| Crystal | Functional | Remark | Conduction-band edge of the second layer above that of the first layer [eV] |
|---|---|---|---|
| junction between Al0.25Ga0.75As0.5P0.5 and Ge on Ge(110) | HSE06 with spin–orbit coupling | this method failed a lab check: barrier for electrons | -0.287 |